Computed values

Calculations on AlCo₄MnZr₂ (space group I4₁/amd) with DFT-PBE yield a volume of the unit cell (Z = 4) of 449.0 Å³.
Calculations on MnSrCl₅ (space group Pmmm) with r2SCAN+U yield a volume of the unit cell (Z = 1) of 228.4 Å³.
With r2SCAN+rVV10, we obtain for C₁₂H₁₆F₆O₆ (space group P2₁2₁2) a volume of the unit cell of 743.2 Å³, a number of atoms in the cell of 80 and a volume per atom of 9.290 Å³.
With DFT-HSE06, we obtain for Pb₄CaTe₅ (space group I4/m) a volume of the unit cell of 685.6 Å³ and a number of atoms in the cell of 20.
Calculations on GaHf₄C₂P (space group P6̄m2) with DFT-r2SCAN yield a volume of the unit cell of 125.5 Å³, a number of formula units Z of 1 and a volume per atom of 15.69 Å³.
Calculations on Sr2CaTi2O7 (space group I4mm) with DFT-PBE yield a volume of the unit cell (24 atoms) of 309.8 Å³ and a volume per atom of 12.91 Å³.
With DFT-r2SCAN, we obtain for Ga2TeS5 (space group P1) (remark: doubtful: two programs disagree under PBEsol) a volume of the unit cell of 211.7 Å³, a number of atoms in the cell of 8 and a volume per atom of 26.47 Å³.
With SevenNet-l3i5 (machine-learned potential), we obtain for Cu₆NiCo (space group P3m1) a volume of the unit cell (8 atoms) of 92.64 Å³.